Calculated properties

HSE06 gives AgGaTe2 (R-3m) a conventional cell volume (hexagonal axes, Z = 3) of 296.6 Å³.

r2SCAN gives S₂Ti₁₁ (C2/m, No. 12) a unit cell volume (Z = 2) of 421.5 Å³.

r2SCAN predicts that Fe₃Si₂Ti (P3̄m1, No. 164) has a unit cell volume of 65.40 Å³ and a number of atoms in the cell of 6.

PBEsol predicts that CsKMgSe₂ (P4̄m2, No. 115) has a cell volume V of 167.6 Å³ and a number of atoms in the cell of 5.

r²SCAN+U+rVV10 gives CoKO₂ (I4̄2d, No. 122) a volume of the unit cell (Z = 4) of 231.7 Å³.

PBEsol predicts that FH₅Rb₂Si (I4mm, No. 107) has a unit cell volume of 266.2 Å³ and a number of atoms in the cell of 18.

r2SCAN gives Ba3ZrHf2O9 (P4/mmm) a unit-cell volume of 220.1 Å³ and a number of atoms in the cell of 15.

PBE predicts that tetragonal barium acetylide has a cell volume (Z = 2) of 139.9 Å³.

r2SCAN predicts that Al₄Co₂IrNi (R3̄m, No. 166) has a cell volume V (hexagonal axes, Z = 3) of 292.3 Å³.

r2SCAN predicts that Ag₇Cu₂ (I4/mmm, No. 139) has a cell volume V (18 atoms) of 288.3 Å³ and a volume per atom of 16.02 Å³.

MACE-MPA-0+D3(BJ) (machine-learned potential) predicts that In₄S₂SeTe (P3m1, No. 156) has a unit cell volume (8 atoms) of 235.4 Å³.

PBEsol gives CsCl-type thallium(I) bromide (Pm3̄m, No. 221) a unit cell volume of 59.68 Å³, a number of atoms in the cell of 2 and a volume per atom of 29.84 Å³.

r2SCAN predicts that Ga₅Os₃Sc₄ (Amm2, No. 38) has a cell volume V (Z = 2) of 396.5 Å³ and a volume per atom of 16.52 Å³.

r2SCAN predicts that Co₃Mg₂Ni (R3̄m, No. 166) has a cell volume (hexagonal axes) of 237.8 Å³ and a number of formula units Z of 3.

revPBE predicts that BaCaF4 (R-3m) has a conventional cell volume (hexagonal axes) of 322.8 Å³, a number of atoms in the cell of 18 and a volume per atom of 17.93 Å³.

PET-OMAD-S (machine-learned potential) predicts that Si₃Sn (R3m, No. 160) has a unit cell volume (hexagonal axes, 12 atoms) of 279.2 Å³.